compound; symmetry; method; ω_p [eV]; v_F,rms [×10⁵ m/s]; product of electrical resistivity ρ and carrier mean free path λ [×10⁻¹⁶ Ω m²]; min. plasma freq. [eV]; largest principal value of ω_p [eV]; ρ × λ (best axis) [×10⁻¹⁶ Ω m²]
Ni4 V1 Zn1; C2/m, no. 12; r²SCAN; 4.29; 3.14; 8.85; 3.26; 5.65; 5.40